Ag2S (silver sulfide) [Cmcm] / r²SCAN / high-frequency edge of the phonon DOS: 310 1/cm / maximum ωLO(Γ): 302 1/cm / DOS-weighted average phonon frequency ωav: 124 1/cm / Debye temperature from the mean lattice vibrational frequency: 239 K / max. phononic bandgap width: 88 1/cm / zero-point energy: 23.1 meV per atom; vs experimental value: Ag2S (α, monoclinic, P21/c): Debye temperature 70 K
WNbCa2N5 [Cmc2_1] / r²SCAN / high-frequency edge of the phonon DOS: 961 1/cm / DOS-weighted average phonon frequency ωav: 375 1/cm / Debye temperature from the mean lattice vibrational frequency: 719 K / max. phononic bandgap width: 61 1/cm / zero-point energy: 69.7 meV per atom / mass-specific isochoric heat capacity at 298 K: 0.394 J/g·K
NH4Be2(BO3)F2 [R3] / r2SCAN+rVV10 / high-frequency edge of the phonon DOS: 3562 1/cm / maximum ωLO(Γ): 3562 1/cm / DOS-weighted average phonon frequency ωav: 944 1/cm / Debye temperature from the mean lattice vibrational frequency: 1811 K / max. phononic bandgap width: 1526 1/cm / zero-point energy: 175.5 meV per atom
UCa2Li3Se6 [C2/m] / r²SCAN / high-frequency edge of the phonon DOS: 314 1/cm / maximum ωLO(Γ): 284 1/cm / DOS-weighted average phonon frequency ωav: 150 1/cm / Debye temperature from the mean lattice vibrational frequency: 288 K / max. phononic bandgap width: 0 1/cm / zero-point energy: 27.9 meV per atom
NiZr2As2 [P6_3/mmc] / r²SCAN / high-frequency edge of the phonon DOS: 335 1/cm / DOS-weighted average phonon frequency ωav: 181 1/cm / Debye temperature from the mean lattice vibrational frequency: 347 K / max. phononic bandgap width: 0 1/cm / zero-point energy: 33.6 meV per atom / mass-specific isochoric heat capacity at 298 K: 0.297 J/g·K
Cs3SbS3 [P2_13] / r2SCAN+rVV10 / high-frequency edge of the phonon DOS: 342 1/cm / maximum ωLO(Γ): 342 1/cm / DOS-weighted average phonon frequency ωav: 119 1/cm / Debye temperature from the mean lattice vibrational frequency: 229 K / max. phononic bandgap width: 94 1/cm / zero-point energy: 22.2 meV per atom
BaInO3 [Pm-3m] / r²SCAN (remark: has imaginary modes; may be too low, without LO-TO splitting) / high-frequency edge of the phonon DOS: 658 1/cm
AuPClF3 [Pnma] / r2SCAN+rVV10 / high-frequency edge of the phonon DOS: 944 1/cm / maximum ωLO(Γ): 939 1/cm / DOS-weighted average phonon frequency ωav: 313 1/cm / Debye temperature from the mean lattice vibrational frequency: 600 K / max. phononic bandgap width: 341 1/cm / zero-point energy: 58.1 meV per atom
Pr2SiO4Te [Pbcm] / r²SCAN / high-frequency edge of the phonon DOS: 960 1/cm / maximum ωLO(Γ): 953 1/cm / DOS-weighted average phonon frequency ωav: 349 1/cm / Debye temperature from the mean lattice vibrational frequency: 669 K / max. phononic bandgap width: 239 1/cm / zero-point energy: 64.9 meV per atom
Al2ZnSeS3 [P1] / r²SCAN / high-frequency edge of the phonon DOS: 495 1/cm / maximum ωLO(Γ): 495 1/cm / DOS-weighted average phonon frequency ωav: 249 1/cm / Debye temperature from the mean lattice vibrational frequency: 479 K / max. phononic bandgap width: 46 1/cm / zero-point energy: 46.4 meV per atom
CsAlF4·2H2O [C2/c] / r²SCAN / high-frequency edge of the phonon DOS: 3331 1/cm / maximum ωLO(Γ): 3331 1/cm / DOS-weighted average phonon frequency ωav: 783 1/cm / Debye temperature from the mean lattice vibrational frequency: 1502 K / max. phononic bandgap width: 1494 1/cm / zero-point energy: 145.6 meV per atom
Ti5Si4 [Pnma] / r²SCAN / high-frequency edge of the phonon DOS: 497 1/cm / DOS-weighted average phonon frequency ωav: 280 1/cm / Debye temperature from the mean lattice vibrational frequency: 537 K / max. phononic bandgap width: 35 1/cm / zero-point energy: 52.1 meV per atom / mass-specific isochoric heat capacity at 298 K: 0.543 J/g·K
SmMnSbO [P4/nmm] / r²SCAN / high-frequency edge of the phonon DOS: 523 1/cm / maximum ωLO(Γ): 500 1/cm / DOS-weighted average phonon frequency ωav: 198 1/cm / Debye temperature from the mean lattice vibrational frequency: 381 K / max. phononic bandgap width: 65 1/cm / zero-point energy: 36.9 meV per atom
AgGaSiSe4 [I-4] / r2SCAN+rVV10 / high-frequency edge of the phonon DOS: 444 1/cm / maximum ωLO(Γ): 441 1/cm / DOS-weighted average phonon frequency ωav: 175 1/cm / Debye temperature from the mean lattice vibrational frequency: 335 K / max. phononic bandgap width: 93 1/cm / zero-point energy: 32.5 meV per atom
MnZnCa3O6 [R-3c] / r2SCAN+U / high-frequency edge of the phonon DOS: 672 1/cm / DOS-weighted average phonon frequency ωav: 327 1/cm / Debye temperature from the mean lattice vibrational frequency: 628 K / max. phononic bandgap width: 30 1/cm / zero-point energy: 60.9 meV per atom / mass-specific isochoric heat capacity at 298 K: 0.651 J/g·K
MnMg2Se3 [Imm2] / r2SCAN+rVV10 / high-frequency edge of the phonon DOS: 329 1/cm / maximum ωLO(Γ): 329 1/cm / DOS-weighted average phonon frequency ωav: 179 1/cm / Debye temperature from the mean lattice vibrational frequency: 344 K / max. phononic bandgap width: 39 1/cm / zero-point energy: 33.3 meV per atom